First-principles data

At the r2SCAN meta-GGA level, Pa2SnO2 (space group I4/mmm, No. 139) shows a unit cell volume (10 atoms) of 192.5 Å³.